Q: What does r2SCAN+U give for Ba4YbMn3O12 (R-3m)?
A: The Yb-projected spin moment magnitude from a calculation with spin-orbit coupling is 1.01 μB, the Mn-projected spin moment magnitude from a calculation with spin-orbit coupling is 2.50 μB and the total spin mag. moment incl. SO coupling is 1.11 μB per formula unit.

Task: estimate the r2SCAN+rVV10 with HSE06 band edges result for TaTe$_{4}$I (P$\bar{1}$).
Answer: n-type doping limit below the CBM -0.25 eV

Task: estimate the r2SCAN+rVV10 result for Ba2SiSe2S2 (P21/m).
Answer: one-dimensional r.m.s. amplitude of vibration of barium atoms at 0 K 0.044 Å, one-dimensional r.m.s. amplitude of vibration of silicon atoms at 0 K 0.049 Å, one-dimensional r.m.s. amplitude of vibration of selenium atoms at 0 K 0.047 Å and one-dimensional r.m.s. amplitude of vibration of sulfur atoms at 0 K 0.062 Å

Q: What does r2SCAN meta-GGA give for La$_{5}$CdSi$_{2}$ (I4/mcm)?
A: The N(E$_{F}$) is 0.88 per eV per atom.

Q: What does r2SCAN+SOC give for Ti$_{2}$CoCu (P4/mmm)?
A: The orbital moment per Ti atom (M ∥ c) is -0.008 μB, the orbital moment per Co atom (M ∥ c) is 0.044 μB, the orbital moment per Cu atom (M ∥ c) is 0.004 μB, the orbital magnetic moment of titanium with spins along the a axis is -0.008 μB, the orbital magnetic moment of cobalt with spins along the a axis is 0.045 μB and the orbital magnetic moment of copper with spins along the a axis is 0.004 μB.

Task: estimate the r2SCAN meta-GGA result for TaFeIrGa (F$\bar{4}$3m).
Answer: largest on-site spin moment (sphere-integrated) 2.09 μB

Task: estimate the r2SCAN+rVV10 result for MnSbS3 (C2/m).
Answer: incompressibility 53 GPa

Q: What does r2SCAN meta-GGA give for TiSiC$_{2}$ (P$\bar{4}$m2) (pressure: 3 GPa)?
A: The lattice parameter along the a axis is 3.174 Å, the c is 4.597 Å, the ρ is 3.586 g/cm^3, the average nearest-neighbour interatomic distance is 1.932 Å, the minimum first-shell distance around C is 1.903 Å and the d$_{max}$ from C to its first coordination shell is 2.019 Å.